Calculations on PbAl2S4 in I422 with HSE06 yield a unit cell volume of 325.0 Å³ and a number of formula units Z of 2. Calculations on tetragonal HfRh₄Zn₂Si in P4/mmm, #123 with r2SCAN yield a conventional cell volume of 111.3 Å³, a number of formula units Z of 1 and a volume per atom of 13.91 Å³. Calculations on NaGe3P3 in Pmc21 with PBE yield a volume of the conventional unit cell of 328.0 Å³ and a number of atoms in the cell of 14. Calculations on monoclinic Hf₄Ta₃C₇ in C2/m, #12 with PET-MAD-S 1.6 (machine-learned potential) yield a cell volume V of 330.7 Å³, a number of atoms in the cell of 28 and a volume per atom of 11.81 Å³. With r2SCAN+rVV10, we obtain for tetragonal CsLi₂Cd₂Cl₇ in I4/mmm, #139 a unit cell volume of 568.1 Å³, a number of atoms in the cell of 24 and a volume per atom of 23.67 Å³. With SevenNet-l3i5 (machine-learned potential), we obtain for Sn2GeSi in Cm a volume of the conventional unit cell of 224.9 Å³, a number of formula units Z of 2 and a volume per atom of 28.12 Å³. With PBEsol, we obtain for monoclinic FePd₃Si₂ in P2₁/m, #11 a cell volume V (12 atoms) of 159.2 Å³. With r2SCAN+rVV10, we obtain for hexagonal Zr₄GeC₂S in P-6m2, #187 a unit cell volume (Z = 1) of 127.7 Å³.